Simulation summary

According to r2SCAN meta-GGA, Ru₂Tm₂O₇ (Fd-3m) (T = 300 K) has a lattice thermal conductivity of 4.4 W/mK, a lattice contribution to thermal conductivity in the isotopically pure limit of 4.4 W/mK, a phonon thermal conductivity κph in grains of size 100 nm of 2.7 W/mK, a lattice thermal diffusivity (D_lat) of 1.6 mm²/s, a volumetric specific heat at constant volume of 2.77 MJ/(m³ K) and a heat-capacity-weighted anharmonic linewidth-to-frequency ratio in percent of 3.4.
At the r2SCAN+DMFT at 600 K with no U on the anions and a fixed double counting level, CuC5O2N2H3Br (Pmc21) (double counting: fixed, kelvin: 600, wavelength: 633) shows an Eg from paramagnetic DMFT optics of 0.0 eV, a reflectivity at 633 nm (DMFT) of 8 %, an α_DMFT(λ = 633 nm) of 5.4 per μm, an optical spectral weight ratio SW_DMFT/SW_band (0.5 eV cutoff) of 78 %, a solar absorptance αs of the smooth metallic surface (DMFT) of 85 % and a DMFT luminous transmittance of a 10 nm thick metallic film of 89 %.
At the r2SCAN meta-GGA level, Ba2CrNbO6 (P63/mmc) shows an atomic volume of 13.4 Å³/atom.
According to r2SCAN meta-GGA, NbCo4Al (F-43m) (+0.75% uniaxial strain along [001]) has an atomic volume of 11.9 Å³/atom.
According to r2SCAN+rVV10, C₆H₁₁NO₄ (C2) has a K/μ of 1.67, a longitudinal acoustic velocity of 4.57 km/s, a transverse wave speed cT of 2.64 km/s, an average acoustic velocity of 2.93 km/s, a Debye temperature of 434 K and a κ_min of 1.4 W/mK.
At the HSE06 hybrid DFT level, HgCaO₂ (P6₃/mmc) shows a lowest zone-centre optic mode frequency (negative when imaginary) of 29.33 cm^-1.
At the r2SCAN meta-GGA level, CuIr (P-3m1) (spin-restricted) shows a formation energy per atom of 0.04 eV/atom.
At the r2SCAN meta-GGA level, GaCo₂Ca (P6₃/mmc) shows a plasma frequency of 4.69 eV, a r.m.s. Fermi speed of 6.71 ×10⁵ m/s, a bulk resistivity × electron mean free path of 16.7 ×10⁻¹⁶ Ω m², a minimum unscreened plasma frequency of 1.04 eV, a largest principal value of ωp of 5.69 eV and a product of bulk resistivity and mean free path (ρ0λ) along the optimal axis of 11.5 ×10⁻¹⁶ Ω m².
At the DFT (PBEsol) level, Al₃In₄P₆Sb (R3m) shows a formation energy per atom of -0.27 eV/atom.
According to vdW-DF-cx, LaSr₂N₂ (R-3m) has a magnetic moment of 0.00 μ_B/atom.
At the r2SCAN+rVV10 level, the (100) surface of Zn₃Hg₂S₅ (Imm2) (film thickness 3.9 Å) shows a surface ionisation energy of 6.16 eV.
According to HSE06 hybrid DFT, LiSiB (F-43m) has a calculated Eg of 0.68 eV.
At the r2SCAN+rVV10 level, amorphous B₀.₅₉La₀.₂₃Ti₀.₁₈O₁.₅₉ (remark: a learned potential made the glass) shows a density of 3.941 g/cm³, a Young's modulus E of 79.367 GPa, a mean coordination of the cations of 4.739, an avg. bond length of 1.971 Å and an energy of formation from the elements of -3.027 eV/atom.
According to r2SCAN meta-GGA, Ta₃H₂ (C2/m) has a formation energy per atom of -0.20 eV/atom.
At the r2SCAN meta-GGA level, L10 platinum manganese shows a Mn 3d contribution to N(EF) in states per eV per Mn atom of 0.040 and a Pt 5d contribution to N(EF) in states per eV per Pt atom of 0.031.
According to HSE06 hybrid DFT, O substituting for Cl (site 2 of 2) in Rb4AuICl2 (P2/m) (1 in 8) (remark: doubtful) has a highest spin magnetic moment among all atomic sites of 0.983 Bohr magnetons.
According to HSE06 hybrid DFT, NiPt₇ (Fm-3m) has a calculated Eg of 0.00 eV.
According to r2SCAN meta-GGA, Ba₂Cu₇As₆O₂₄ (P-1) has a hole eff. mass (7° from [10−1]) of 6.6 m₀, a mh* (29° from a*) of 21 m₀ and a hole mass mh at 15° off the b-axis of 46 m₀.
At the r2SCAN meta-GGA level, AlBiTeO₆ (P-31c) (T = 300 K) shows an a-axis lattice thermal conductivity of 7.2 W/mK, a lattice thermal conductivity along [010] of 7.2 W/mK and a lattice thermal conductivity along [001] of 5.0 W/mK.
According to HSE06 hybrid DFT, Pd₃Ag₃LiO₈ (C2/m) has a calculated Eg^dir of 1.42 eV, a calculated Eg^SOC of 1.21 eV and a calculated direct gap Eg,dir with spin-orbit coupling included of 1.42 eV.
According to r2SCAN+rVV10, Al₃LaTe₆ (I222) has a calculated Eg of 1.36 eV.
According to HSE06 + spin-orbit coupling, Pd5ZnSe (P4/mmm) has an intrinsic σ/τ along the a axis at 300 K of 150 ×10¹⁸ per Ω m s, an intrinsic σ/τ along the a axis at 600 K of 150 ×10¹⁸ per Ω m s, an intrinsic σ/τ along the a axis at 900 K of 160 ×10¹⁸ per Ω m s, an intrinsic σ/τ along c at 300 K of 280 ×10¹⁸ per Ω m s, an intrinsic σ/τ along c at 600 K of 280 ×10¹⁸ per Ω m s and an intrinsic σ/τ along c at 900 K of 280 ×10¹⁸ per Ω m s.
At the TM level, Ga_Ta in B-tantalum(V) oxide (doped with 8.33% gallium) shows a total magnetic moment per cell of 1.999 Bohr magnetons and a highest spin magnetic moment among all atomic sites of 0.663 Bohr magnetons.
At the r2SCAN meta-GGA level, YMg2Zn4 (Immm) shows a hyperbolic spectral bandwidth Δ(ħω) of 0.00 eV and a mean ε2 over 800–2500 nm (interband only, no Drude term) of 50.
At the r2SCAN meta-GGA level, Lu₂CaK₇B₁₅O₃₀ (R32) shows an average QTAIM atomic volume of K of 20.5 Å3, an average QTAIM atomic volume of Ca of 12.6 Å3, an average QTAIM atomic volume of Lu of 12.2 Å3, an average QTAIM atomic volume of B of 1.6 Å3 and an average QTAIM atomic volume of O of 17.2 Å3.
At the r2SCAN meta-GGA level, CoLiRb₂H₆ (P-3m1) shows a r.m.s. amplitude of thermal vibration of H along the c-axis at T = 298 K of 0.172 Å and an rms thermal displacement of H atoms normal to the c axis at 298 K of 0.180 Å.
At the r2SCAN meta-GGA level, amorphous Hf₀.₇Al₀.₂₅La₀.₀₅O₁.₈₅ (remark: a learned potential made the glass) shows an ε(0) of 17.024.
At the r2SCAN+rVV10 with HSE06 band edges level, N on Te's site in SrCa2Te3 (Immm) (site 4j at 0.5 0 0.17) shows a no-phonon line energy for electron trapping by the defect in charge state 0 of 1.79 eV, a Franck–Condon shift for electron capture at charge 0 of 0.62 eV, a mean phonon energy Eph for capture of an electron by the 0 charge state of 20 meV, a lower bound on the Huang–Rhys factor S for electron capture in charge state 0 of 31.0, a classical barrier for electron capture by multiphonon emission at a center of charge 0 of 0.54 eV and a PL peak position for radiative electron capture by the 0 charge state of 1.16 eV.
According to r2SCAN shifted to the HSE06 gap, Sr4Rh2ZrO9 (P321) has a direct absorption edge (α = 1 μm⁻¹) of 3.92 eV, a calculated offset of the absorption onset above the band gap of 0.05 eV, a direct absorption edge (α = 10 μm⁻¹) of 4.18 eV, an absorption coefficient at 589 nm from direct transitions of 0.00 per μm and an ideal solar conversion efficiency of a 0.5 micron thick PV cell without phonon-assisted absorption of 0.1 %.
At the PET-OMat-S+D3(BJ) (machine-learned potential) level, HfZr2Se6 (P-31m) (P-31m order with 33% unlike pairs) shows a total energy with respect to the P-31m configuration with 67% unlike-atom pairs of -0.134 meV atom⁻¹.
At the PET-OMAD-S (machine-learned potential) level, SnTi₄C₂Se (P-6m2) (under 10 GPa) shows an atomic volume of 13.0 Å³/atom.
At the r2SCAN+rVV10 level, dinickel silicide (001) [Pnma] grown on dicalcium silicide (001) [Pnma] shows a minimum atom–atom distance between film and substrate of 2.34 Å and an interfacial dipole shift of 1.93 eV.